With r2SCAN+U, we obtain for K2O6SbU (Fm-3m) a net magnetic moment μ of 0.00 μB/atom.
Calculations on Be2F8Na3 (R-3m) with DFT (r2SCAN) yield a net magnetic moment μ of 0.08 μB/atom.
With HISS, we obtain for Co5Pd (10-10) (P-3m1) (8.8 Å thick) (remark: doubtful: the cells may be in different spin or electronic states, so their differences needn't come from the stated change) a net magnetic moment μ of 1.68 μB/atom.
Calculations on Cr5InSe8 (Cm) with DFT (r2SCAN) yield a net magnetic moment μ of 1.07 μB/atom.
Calculations on As2F13FeH3O (Pnma) with r2SCAN+U+rVV10 yield a net magnetic moment μ of 0.00 μB/atom.
When unstrained Co (P63/mmc) is measured, the saturation moment per atom is 1.72 μB (from saturation magnetisation). Calculations on alpha-cobalt (P63/mmc) (+1.5% shear deformation between [1-100] and [0001]) with DFT (r2SCAN) yield a net magnetic moment μ of 1.72 μB/atom.
With r2SCAN+rVV10, we obtain for Cl9Nb3Tl2 (C2/m) a net magnetic moment μ of 0.00 μB/atom.
With r2SCAN+rVV10, we obtain for BaMnS4Sn (Fdd2) a net magnetic moment μ of 0.00 μB/atom.
With DFT (r2SCAN), we obtain for CoMnRhZn (F-43m) a net magnetic moment μ of 0.00 μB/atom.
With WC, we obtain for manganese aluminum (MnAl) (P4/mmm) (+3% axial strain along [110] at fixed cross-section) a net magnetic moment μ of 1.13 μB/atom.
With DFT (r2SCAN), we obtain for NbCoPd (Cmcm) a net magnetic moment μ of 0.00 μB/atom.
With r2SCAN+rVV10, we obtain for (CH3NH3)2KRuBr6 (P-3m1) a net magnetic moment μ of 0.04 μB/atom.